First-principles data

formula & symmetry & method & result \\
\hline
C$_{13}$H$_{14}$O$_3$S & P$\bar{1}$ & r²SCAN+rVV10 & average volume per atom 9.3 Å3/atom \\
antiperovskite FeCo$_3$N & - & DFT (PBEsol) & bulk elastic modulus 252 GPa \\
Pu$_2$H$_2$IBr$_3$ & P3m1 & r²SCAN+rVV10 & average atomic basin volume of plutonium from Bader analysis 19.6 Å3; average atomic basin volume of hydrogen from Bader analysis 7.4 Å3; average atomic basin volume of iodine from Bader analysis 40.0 Å3; average atomic basin volume of bromine from Bader analysis 33.9 Å3 \\
Al$_3$N$_2$P & Imm2 & PET-OMat-S (machine-learned potential) & lowest zone-center optical phonon frequency (negative if imaginary) 189.4 1/cm \\